Computed values

Crystal & Space group & Functional & Volume of the unit cell [Å³] & Number of formula units Z & Volume per atom [Å³] \\
\hline
Li$_{3}$TiO$_{3}$F & Pmn2$_{1}$, No. 31 & r²SCAN & 174.1 & 2 & 10.88 \\